Simulation summary

Within the study of adsorption in HSE06 (starting from r2SCAN's structures), a (201)-oriented Pd2Cu5 surface (C2/c) is found to have a HSE06 adsorption energy of H of -0.29 eV, a CO adsorption energy (HSE06) of -1.202 eV and a HSE06-calculated ΔE_H* − ΔE_CO* of 0.91 eV.